DFT results

Crystal, Symmetry, Method, Result
In2Si2O7, C2/m, DFT-HSE06, unit cell volume 263.6 Å³; number of atoms in the cell 22
Mg5Co2Ni6Zn3, R-3m, DFT-r2SCAN, unit cell volume (hexagonal axes) 614.4 Å³; number of formula units Z 3; volume per atom 12.80 Å³
B1 In1 N1 P1, "R3m, no. 160", DFT-PBEsol, "unit cell volume (hexagonal axes, 12 atoms) 164.7 Å³"
Cd1 O4 Pb1 Zn1, "Imma, no. 74", DFT-PBEsol, unit cell volume 375.9 Å³; number of atoms in the cell 28; volume per atom 13.42 Å³